DFT (r2SCAN) gives CuMg2Ca2P3 [P6_3/mmc] an electron–LO-phonon coupling constant α_e of 0.681, an electron-polaron binding energy E_b of 27 meV and an electron polaron mass of 0.46 m_0.